DFT results

Nb3B4 (space group Immm) was studied in r2SCAN+SOC, where its cell volume V equals 146.4 Å³ and its number of atoms in the cell equals 14. Within PBEsol, Zr₄CuC₂N (space group R3̄m, #166) is found to have a volume of the conventional unit cell (hexagonal axes) of 332.5 Å³ and a number of formula units Z of 3.